According to r2SCAN, W2LuCsO8 (#13) has a phonon contribution to the entropy (T = 50 K) of 36 J/(mol K), a phonon contribution to the entropy (T = 100 K) of 96 J/(mol K), a phonon contribution to the entropy (T = 200 K) of 200 J/(mol K), a phonon contribution to the entropy (T = 298 K) of 283 J/(mol K), a phonon contribution to the entropy (T = 600 K) of 461 J/(mol K) and a phonon contribution to the entropy (T = 1000 K) of 605 J/(mol K).
According to r²SCAN+rVV10, harmonic, In5As3Se3 (#25) has a r2SCAN+rVV10 maximum phonon frequency ω_max of 248 cm^-1, a S_vib(298 K, r2SCAN+vdW) of 440 J/(mol K), a r2SCAN+vdW most imaginary phonon frequency (negative, or 0 if there are no imaginary modes) of 0 cm^-1, a r2SCAN rms vibrational amplitude of In per Cartesian direction at 0 K of 0.0429 Å, a mean force constant of In (r2SCAN) of 135 N/m and a square root of the one-axis MSD of indium atoms at 298 K from vdW-corrected r²SCAN of 0.1226 Å.
At the r2SCAN level, ordered Mg0.375Zn0.625 (#65) shows a distance to the convex hull of 132 meV atom⁻¹, a crystal binding energy relative to isolated atoms of 1.58 eV per atom, a total density of states (TDOS) at EF of 0.29 per eV per atom, a bare linear specific-heat coefficient γb of 0.68 mJ/(mol K²) and a ρ of 5.01 g/cm^3.
According to r2SCAN, Zn4Pd15Cr (#123) has a distance to the convex hull of 35 meV atom⁻¹, a crystal binding energy relative to isolated atoms of 3.83 eV per atom, a total density of states (TDOS) at EF of 1.03 per eV per atom, a bare linear specific-heat coefficient γb of 48.6 mJ/(mol K²) and a ρ of 10.89 g/cm^3.
According to r2SCAN, Cu6Si (#166) has a distance to the convex hull of 45 meV atom⁻¹, a crystal binding energy relative to isolated atoms of 4.02 eV per atom, a total density of states (TDOS) at EF of 0.27 per eV per atom, a bare linear specific-heat coefficient γb of 4.41 mJ/(mol K²) and a ρ of 8.38 g/cm^3.
At the PBEsol+DMFT level, a (100) slab of NiS2 (nickel disulphide) (#58) (9.0 Å thin film) shows a γel of 11.448 mJ/(mol K²).
At the r2SCAN level, Sc5Ru4Pt (P4/mmm) shows a distance to the convex hull of 17 meV atom⁻¹, a crystal binding energy relative to isolated atoms of 5.86 eV per atom, a total density of states (TDOS) at EF of 0.50 per eV per atom, a bare linear specific-heat coefficient γb of 11.8 mJ/(mol K²), a ρ of 8.29 g/cm^3 and a spin-orbit-corrected formation energy per atom of -0.749 eV per atom.
According to r2SCAN, PdMgLa (#189) has a distance to the convex hull of 0.0 meV atom⁻¹, a crystal binding energy relative to isolated atoms of 3.91 eV per atom, a total density of states (TDOS) at EF of 0.72 per eV per atom, a bare linear specific-heat coefficient γb of 5.10 mJ/(mol K²) and a ρ of 6.21 g/cm^3.
According to PBEsol+DMFT, Al2Fe3Mn (#65) (pressure: 4 GPa) has a γel of 69.84 mJ/(mol K²).
According to PBEsol, 4H-carborundum (SiC) (pressure: 2.5 GPa) has a frequency of the lowest Γ-point optical mode (negative values denote imaginary frequencies) of 188.5 cm^-1, a direction-averaged CLTE at 300 K of 2.115 ×10⁻⁶ K⁻¹, an α⊥c(300 K) of 2.074 ×10⁻⁶ K⁻¹, a linear thermal expansivity along c at 300 K of 2.197 ×10⁻⁶ K⁻¹, a thermodynamic Grüneisen parameter γth at 300 K of 0.674 and a constant-pressure heat capacity at 300 K of 26.94 J/(mol K). Experimentally, SiC (4H, P63mc) at ambient pressure has a linear thermal expansion coefficient of 4 10⁻⁶/K, a linear thermal expansion coefficient of 4.2 10⁻⁶/K (in the basal plane), a linear thermal expansion coefficient of 4.68 10⁻⁶/K (along c) and a heat capacity of 27.6 J/(mol K) (298 K). Experimentally, SiC (phase not stated) at ambient pressure has a Grüneisen parameter of 0.76 (high-temperature value, thermal expansion).
At the PBEsol+DMFT level, the (11-20) surface of Be6NiZn (R-3m) (7.3 Å film) shows a γel of 5.640 mJ/(mol K²).
According to r2SCAN, amorphous Fe0.76B0.16Ta0.08 alloy (remark: a learned potential made the glass) has a vibrational contribution to the entropy at 300 K of 3.21 k_B per atom and a zero-point vibrational energy of 45.4 meV atom⁻¹.
According to PBEsol+DMFT, Pb2TiTaO6 (P4/mmm) has a γel of 10.95 mJ/(mol K²).
At the r2SCAN level, VMn2S4 (#2) shows a phonon contribution to the entropy (T = 50 K) of 13.3 J/(mol K), a phonon contribution to the entropy (T = 100 K) of 51.1 J/(mol K), a phonon contribution to the entropy (T = 200 K) of 130.2 J/(mol K), a phonon contribution to the entropy (T = 298 K) of 189.7 J/(mol K), a phonon contribution to the entropy (T = 600 K) of 305.2 J/(mol K) and a phonon contribution to the entropy (T = 1000 K) of 392.7 J/(mol K).
According to r2SCAN, Pd2Mg3Y (#71) has a distance to the convex hull of 71 meV atom⁻¹, a crystal binding energy relative to isolated atoms of 3.45 eV per atom, a total density of states (TDOS) at EF of 0.46 per eV per atom, a bare linear specific-heat coefficient γb of 6.42 mJ/(mol K²) and a ρ of 5.01 g/cm^3.
At the PBEsol+DMFT level, NiCo2Si3P6 (#5) (pressure: 8 GPa) shows a γel of 19.67 mJ/(mol K²).
At the PBEsol+DMFT level, Nb3MoRu2 (P4/mmm) shows a γel of 13.668 mJ/(mol K²).
At the r2SCAN level, Ga2La5P (#62) shows a distance to the convex hull of 53 meV atom⁻¹, a crystal binding energy relative to isolated atoms of 4.37 eV per atom, a total density of states (TDOS) at EF of 0.73 per eV per atom, a bare linear specific-heat coefficient γb of 13.68 mJ/(mol K²) and a ρ of 6.01 g/cm^3.
At the PBEsol+DMFT level, Al7Ni2Co3Pt2 (#10) shows a γel of 31.26 mJ/(mol K²).
At the r²SCAN+U level, SrBiMnFeO6 (R3) shows a phonon contribution to the entropy (T = 50 K) of 16 J/(mol K), a phonon contribution to the entropy (T = 100 K) of 56 J/(mol K), a phonon contribution to the entropy (T = 200 K) of 143 J/(mol K), a phonon contribution to the entropy (T = 298 K) of 216 J/(mol K), a phonon contribution to the entropy (T = 600 K) of 370 J/(mol K) and a phonon contribution to the entropy (T = 1000 K) of 493 J/(mol K).
According to PBEsol+DMFT, PtMo2Se4Te2 (P-6m2) has a γel of 6.336 mJ/(mol K²).
According to r²SCAN+rVV10, harmonic, TlGaSe2 (thallium gallium selenide) (#140) has a first phonon band gap edge ratio from r2SCAN (upper/lower, 1 when there is no gap) of 1.08, a zero-point energy (ZPE) calculated with r2SCAN of 22.5 meV atom⁻¹ and a harmonic vibrational entropy at 298 K from r2SCAN of 182.0 J/(mol K).
According to r2SCAN, La2ScPt4Ga3 (P-4m2) has a distance to the convex hull of 40 meV atom⁻¹, a crystal binding energy relative to isolated atoms of 5.42 eV per atom, a total density of states (TDOS) at EF of 0.61 per eV per atom, a bare linear specific-heat coefficient γb of 14.4 mJ/(mol K²), a ρ of 10.86 g/cm^3 and a spin-orbit-corrected formation energy per atom of -1.095 eV per atom.
According to r2SCAN, In8As (#139) has a crystal binding energy relative to isolated atoms of 2.41 eV per atom, a total density of states (TDOS) at EF of 0.45 per eV per atom, a bare linear specific-heat coefficient γb of 9.45 mJ/(mol K²) and a ρ of 7.09 g/cm^3.